DFT (r2SCAN) gives superfluorous phase B (Mg10Si3O14F4) a specific heat cv at 298 K of 0.856 J g⁻¹ K⁻¹.
DFT (r2SCAN) gives CaLaF5 [C2/c] a calcium electric field gradient (Vzz) of 2.07 ×10²¹ V/m², a Ca-site field-gradient asymmetry parameter of 0.33, a magnitude of the Ca quadrupole coupling constant of 2.04 MHz, a highest ν_NQR(Ca) of 0.433 MHz, a lanthanum electric field gradient (Vzz) of 15.4 ×10²¹ V/m² and a La-site field-gradient asymmetry parameter of 0.36.
DFT (r2SCAN) gives Pb3V2O8 [R-3m] a Pb 6s electron count per atom (filled states) of 1.9, a band center ε_6s − E_VBM of occupied Pb states of -5.41 eV, a Pb 6p electron count per atom (filled states) of 0.8, a band center ε_6p − E_VBM of occupied Pb states of -3.37 eV, a V 3d electron count per atom (filled states) of 3.0 and a band center ε_3d − E_VBM of occupied V states of -3.14 eV.
r2SCAN+rVV10 gives MnN2O2 [P21/m] a B0 of 27 GPa.
PBE0 predicts that LiCaLaWO6 [Pc] has a net magnetization of 0.00 μB/atom.
r2SCAN with HSE06 band edges gives the F_O defect in ordered In1.5Ga0.5O3 [Ia-3] (at the chemical potential limit most favorable to the defect) (remark: further charges may be stable) a formation energy in the +1 charge state with the Fermi level at the valence band maximum of -2.79 eV and a formation energy in the 0 charge state with the Fermi level at the valence band maximum of -0.07 eV.
r2SCAN+U gives Ba2Ni(OH)6 [P2_1/c] an elastic stiffness constant C11 of 55.1 GPa, an elastic stiffness constant C12 of 38.9 GPa, an elastic stiffness constant C13 of 41.5 GPa, an elastic stiffness constant C22 of 50.4 GPa, an elastic stiffness constant C23 of 30.4 GPa and an elastic stiffness constant C33 of 76.0 GPa.
hybrid DFT (HSE06) gives K2Tl2SnO6 [C2/m] a calculated E_gap of 2.47 eV.
DFT (PBEsol) predicts that the Mg3RhPt2In3(10-10) surface [P-62m] (d_slab = 13.3 Å) has an average DOS within approximately ±0.2 eV of the Fermi level of 0.489 states/eV per atom.
DFT (r2SCAN) gives LuNiO3 [Imma] a μ_0M_s of 0.23 T and a spin polarisation at the Fermi level of 100 %.
DFT (r2SCAN) predicts that TlRuO4 [P-1] has a maximum magnetic moment on an individual atom of 1.18 μB, a μ_0M_s of 0.00 T and an abs(P(EF)) of 0.00 %.
r2SCAN+U gives Ba5Co5O14 [C2] a calculated smallest valence-to-conduction band separation at the same k-point of 1.31 eV.
r2SCAN+U+rVV10 predicts that CuMnBr3 [P2_1/m] has a net magnetization of 0.00 μB/atom.
revTPSS predicts that euclase (BeAlSiO4(OH)) has a modulus of elasticity in shear (isotropic) of 93.3 GPa, a polycrystalline Young's modulus E of 231 GPa, an isotropic transverse contraction ratio of 0.237, an elastic stiffness constant C11 of 276 GPa, an elastic stiffness constant C12 of 81.2 GPa and an elastic stiffness constant C13 of 97.3 GPa.
DFT (r2SCAN) gives Sc3RuIr2Al3 [P-62m] a cell volume per atom of 16.7 A^3/atom.
DFT (r2SCAN) gives the (001) surface of CaAl4 [I4/mmm] (ending in half a plane of Ca over Al) an outward relaxation of surface Ca atoms relative to the slab center of -0.19 angstrom.
DFT (r2SCAN) gives CsGdS4 [P4/nbm] a B0 of 43 GPa.
DFT (r2SCAN) gives Ag2AlF5 [Immm] an energy offset between the first and second valence bands of 0.06 eV.
DFT (PBEsol) predicts that ordered In0.5Ga0.5P0.25As0.75 [R3m] has a min. optical phonon freq. at Γ (imag. as negative) of 37.37 1/cm.
DFT (r2SCAN) predicts that sillenite-type Bi12TiO20 has a B0 of 61 GPa.
OFR2 predicts that MnFe3C [Pm-3m] has a cell volume per atom of 10.2 A^3/atom.
DFT (r2SCAN) predicts that RbOsNbO6 [Cm] has a net magnetization of 0.00 μB/atom.
r2SCAN+U gives SrV2(P2O7)2 [P-1] a specific heat cv at 298 K of 0.623 J g⁻¹ K⁻¹.
r2SCAN+D3(BJ)-ATM gives a neutral As-on-Pd antisite (next to 3 As, 8 Pd and 1 Pt) in PtPd8As2 [P-1] (33-atom cell) an average DOS within approximately ±0.4 eV of the Fermi level of 0.585 states/eV per atom.
DFT (r2SCAN) predicts that Y3ONTe2 [Pnma] has an rms displacement u_rms of N along [100] at T = 298 K of 0.092 angstrom, an rms displacement of N along the b axis at 298 K of 0.082 angstrom, an rms displacement of N along c at 298 K of 0.080 angstrom, an rms displacement u_rms of Te along [100] at T = 298 K of 0.089 angstrom, an rms displacement of Te along the b axis at 298 K of 0.095 angstrom and an rms displacement of Te along c at 298 K of 0.105 angstrom.
r2SCAN+rVV10 predicts that KCe2CuSe4 [Cmcm] has an energy above the convex hull of 0.0 meV per atom, an E_coh per atom of 4.82 eV atom⁻¹ and a mass per unit volume of 5.24 g/cm3.
hybrid DFT (HSE06) predicts that ordered Rb2Sn0.5Ge0.5Se3 [P1] has a calculated E_gap of 2.75 eV.
r2SCAN+rVV10 predicts that P42/mnm SnO2(101) on Fm-3m Rb2S(111) has a work per unit area to separate the interface into two free surfaces of 0.470 J m-2, a shortest distance across the interface of 2.89 angstrom and an interface dipole potential step ΔV of 2.52 eV.
r2SCAN+rVV10 shifted to the HSE06 gap predicts that C13H16O3 [P2_1] has an optical absorption edge at 1 μm⁻¹ (direct transitions only) of 5.50 eV, a calculated onset–gap separation (E_onset − E_gap) of 0.00 eV, an optical absorption edge at 10 μm⁻¹ (direct transitions only) of 5.66 eV, a coefficient of direct absorption for 589 nm light of 0.00 per μm and a maximum theoretical PV efficiency for a 0.5-micrometer-thick absorber (direct absorption only) of 0.0 %.
r2SCAN+rVV10 shifted to the HSE06 gap gives C26H32N2O2 [P1] a RI (long-wavelength limit) of 1.74, a high-frequency dielectric constant of 3.04, a refractive index at 589 nm of 1.81, a long-wavelength Δn of 0.336, a Δn(589 nm) of 0.433 and an Abbe's number of 12.
r2SCAN+U gives FeAmTeO6 [P-31c] an avg. Bader charge (Fe) of 1.93 e, an avg. Bader charge (Am) of 2.26 e, an avg. Bader charge (Te) of 3.43 e and an avg. Bader charge (O) of -1.27 e.
DFT (r2SCAN) predicts that Sc3AsTe2 [C2/c] has a real dielectric function ε1(633 nm) of 5.5 and an imaginary part of the relative permittivity at 633 nm of 4.6.